DFT results

Ag₂Mn₂GeS₆ [C2/m] by r²SCAN -> volume of the conventional unit cell (Z = 2) 429.4 Å³
AgGaSeTe [P6̄m2] by PBE+D3(BJ) -> unit-cell volume 222.5 Å³, number of atoms in the cell 8, volume per atom 27.81 Å³
C₁₄H₃₂MgN₁₀O₁₆ [P1̄] by r2SCAN+rVV10 -> unit cell volume 618.3 Å³, number of atoms in the cell 73
Ca2AgGe2 [C2/m] by GGA-PBEsol -> cell volume V 444.8 Å³, number of formula units Z 4